r2SCAN+rVV10 gives tetragonal La4SnAs2 [I-42d] a calculated band gap of 0.00 eV.
r2SCAN gives hexagonal MnAl5 [P-62m] a calculated band gap of 0.00 eV.